According to RPBE, the (111) surface plane of Ti4Ni2O (No. 227) (slab: large) has a ΔE_Cl (RPBE) of -2.49 eV.